Simulation summary

Q: What does r²SCAN give for LiYCu2Ge2 (P-3m1)?
A: The total magnetic moment is 0.00 μB/formula unit.

Q: What does PBEsol give for trigonal IrNiCoCu (No. 156) (remark: another spin order may be lower)?
A: The magnetic moment per formula unit is 2.78 μB.

Task: estimate the r²SCAN result for cubic perovskite SrCoO₃.
Answer: total magnetic moment 3.02 μB per formula unit

Task: estimate the LDA result for Hf4Cr3C2N5 (R3m) (remark: another spin order may be lower).
Answer: net magnetic moment 6.53 μB/formula unit

Q: What does r²SCAN+rVV10 give for monoclinic ZrTaV₂Se₆ (No. 11)?
A: The total magnetic moment is 0.00 μB/formula unit.

Q: What does PBEsol give for MnCo (Pm-3m)?
A: The total magnetic moment is 3.99 μB per formula unit.

Task: estimate the r²SCAN result for LiAg2VO4 (Pc).
Answer: total spin moment per formula unit 0.00 μB

Q: What does r²SCAN give for orthorhombic Si₅As₂ (No. 63)?
A: The magnetic moment per formula unit is 0.00 μB.

Task: estimate the LAK result for rhombohedral Fe₂Cr₃S₈ (No. 160) (remark: another spin order may be lower).
Answer: net moment 4.05 μB per formula unit

Q: What does optPBE-vdW give for rhombohedral Fe₃Zn (No. 166) (remark: another spin order may be lower)?
A: The net magnetic moment per formula unit is 3.98 μB.

Task: estimate the r²SCAN+D4 result for tetragonal HoOCl (No. 129) (remark: 4f moments left out).
Answer: net magnetic moment 0.00 μB per formula unit

Task: estimate the r²SCAN result for monoclinic Na₂Cu₃(SeO₃)₄·4H₂O (No. 14).
Answer: total spin moment 0.00 μB/formula unit

Task: estimate the r²SCAN result for hexagonal Ta₄GeC₂Sb₂ (No. 194).
Answer: total spin moment 0.00 μB per formula unit

Task: estimate the r²SCAN result for triclinic BaAl₂TeI₆ (No. 1).
Answer: total spin moment per formula unit 0.00 μB

Q: What does r²SCAN give for Th2Cr2C3 (C2/m)?
A: The magnetic moment is 0.00 μB per formula unit.

Task: estimate the r²SCAN+U result for monoclinic NiSiO₄ (No. 8).
Answer: net magnetic moment per formula unit 0.83 μB

Task: estimate the r²SCAN result for orthorhombic Cd₂Sc₂O₅ (No. 55).
Answer: total spin moment 0.00 μB/formula unit

Task: estimate the r²SCAN+rVV10 result for cubic TlUS₃ (No. 221).
Answer: total magnetic moment 0.00 μB per formula unit

Q: What does r²SCAN give for RbVCl3 (P63/mmc) (remark: other calculations of this phase find no net moment)?
A: The net moment per formula unit is 3.0 μB.

Task: estimate the LAK result for Heusler Ni₂TiGa (No. 225) (remark: in its own antiferromagnetic order).
Answer: magnetic moment 0.00 μB per formula unit

Q: What does r²SCAN+rVV10 give for tetragonal Li₂LaInTe₄ (No. 121)?
A: The net moment per formula unit is 0.00 μB.

Task: estimate the r²SCAN result for hexagonal Ca₄Mg₃H₁₄ (No. 189).
Answer: magnetic moment 0.00 μB/formula unit

Q: What does r²SCAN give for PdIn2 (Im-3m)?
A: The magnetic moment is 0.00 μB/formula unit.

Q: What does optB86b-vdW give for TaNbS4 (Pm)?
A: The net magnetic moment per formula unit is 0.00 μB.